Simulation summary

Formula, Space group, Case, Functional, Remark, Result
CuGaC₄N₄, P4̄3m, +1.5% uniaxial strain along [111], HSE06+BSE, -, binding energy of the lowest direct exciton 1.715 eV; energy of the lowest bright exciton 3.143 eV; refractive index at 589 nm with excitons 1.889
InIrO4, P2/c, -, r2SCAN, -, mean Bader basin volume (In) 11.6 Å³; mean Bader basin volume (Ir) 11.6 Å³; mean Bader basin volume (O) 11.9 Å³
2H-MoS2, P63/mmc, carriers: electrons, "full matrix elements in PBEsol, on HSE06's bands", -, electron mobility from full matrix elements 110 cm²/(V s)
ScAlIrO6, P-31c, at 600 K, r2SCAN, -, lattice thermal conductivity (a) 5.6 W/(m K); lattice thermal conductivity (b) 5.6 W/(m K); lattice thermal conductivity (c) 4.0 W/(m K)
AlB2-type TaB2, P6/mmm, "neutral B vacancy, B-rich", r2SCAN, -, unrelaxed formation energy -0.52 eV; change of net moment 0.0 μB
ZnGa2Te3S, P1, -, r²SCAN with spin–orbit coupling, -, undoped Seebeck coefficient (900 K) -336 μV/K
C₈H₁₀Cl₂MnN₄O₂(010), C2/c, "terminated by 2 Cl, with 4 H (out of C₂H₄N₂), 2 H, 2 O (out of MnC₂H₂O₂), MnC₂H₂ (out of MnC₂H₂O₂), C₂N₂ (out of C₂H₄N₂) and 2 C beneath", r²SCAN+rVV10, -, surface energy 0.3 J/m2
Cs₃Rb₃NiF₈, R3̄m, -, r²SCAN+U, -, effective density of valence states at 300 K 1.4e+21 per cm³; distance to the next valence band of its spin 0.00 eV; distance to the valence top of the other spin 0.22 eV
MgHf2O5, Cmcm, Al on Hf's site, r²SCAN with HSE06 band edges, further charges may be stable, zero phonon line (electron capture at charge 0) 5.02 eV; relaxation energy (electron capture at charge 0) 1.88 eV; mean phonon energy (electron capture at charge 0) 59 meV; lower bound on the Huang Rhys factor (electron capture at charge 0) 31.6; classical barrier to nonradiative capture (electron capture at charge 0) 1.32 eV; emission peak if radiative (electron capture at charge 0) 3.15 eV
C₈H₂₃AgN₂O₅, P1̄, -, r²SCAN+rVV10, -, formation energy -0.5 eV/atom
W on AlAs(001), -, -, r²SCAN with HSE06 band edges, this method failed a lab check: a barrier's change between two contacts on one III–V crystal; this method failed a lab check: a barrier's change between two nitrides or other such compounds on Si or Ge, electron barrier 1.08 eV; hole barrier 0.909 eV
BaCrNiAs₂, I4̄m2, -, r2SCAN, doubtful, lattice constant a 3.994 Å; lattice constant c 13.22 Å; density 6.266 g/cm³; mean distance to the nearest neighbour 2.625 Å; shortest distance from As to its first shell of neighbours 2.426 Å; longest distance from As to its first shell of neighbours 2.426 Å
CsPdCl₃, Ibam, -, r²SCAN with spin–orbit coupling, "The undoped crystal's own electrons and holes change the coefficient by 10 μV/K or more up to 10¹⁸ per cm³ at 900 K, and the second set's often at heavier doping and lower temperature too. Those values hang on the gap, and on giving electrons and holes the same relaxation time. r2SCAN usually makes a gap too narrow. HSE06 gives these bands a gap of 3.05 eV; The holes are so heavy that they may hop rather than move in bands, which the calculation assumes", "undoped Seebeck coefficient (a, 900 K) -830 μV/K; undoped Seebeck coefficient (b, 900 K) -842 μV/K"
Pd₉Te₄(001), P2₁/c, "Te-terminated, with Pd₄Te beneath", r2SCAN, -, work function 4.7 eV
CsGaS2-mC16, C2/c, -, phonons at Γ and the response to a field (r²SCAN+rVV10), -, "static permittivity, as AMSET was given it 7.2; polar phonon's effective energy 19 meV"
La₂AgC₂, C2/c, -, r2SCAN, -, absorption of a small sphere in water (400 to 700 nm) 28 μm²/μm³; absorption of a small sphere in water (700 to 1350 nm) 6.9 μm²/μm³
Sr2CuF8, C2/m, -, r2SCAN, -, states at the Fermi level 0.10 per eV per atom
Ca5AgO6, C2/m, "(10-1) surface, ending in O over Ca5AgO4, from the bulk band edges", r2SCAN, -, surface electron affinity 3.6 eV
Pd₃PtS₄, Fmmm, -, r2SCAN, -, bulk modulus 118 GPa
Cr3TeI6Cl, P3m1, -, HSE06, -, sizes of the largest moments within atomic spheres (Cr) 3.21 μB; sizes of the largest moments within atomic spheres (Te) 0.39 μB; sizes of the largest moments within atomic spheres (I) 0.10 μB
Ta₃MoFe₂, P4/mmm, -, r²SCAN with spin–orbit coupling, -, magnetic anisotropy constant 6.85 MJ/m³; magnetic anisotropy energy 1.9 meV per magnetic atom
C₈H₁₅NO₆, P2₁, -, r²SCAN+rVV10 shifted to the HSE06 gap, -, refractive index at 589 nm (at 29° from c) 1.57; refractive index at 589 nm (along b) 1.60; refractive index at 589 nm (at 18° from a) 1.63
IrCo₄Pt(112̄0), P3̄m1, 7.8 Å film, PBEsol, -, surface energy 2.7 J/m2
Ti₄Ta₂Al₃C₃, C2/c, -, r2SCAN, -, mean Bader basin volume (Ti) 9.8 Å³; mean Bader basin volume (Ta) 15.6 Å³; mean Bader basin volume (Al) 20.2 Å³; mean Bader basin volume (C) 12.1 Å³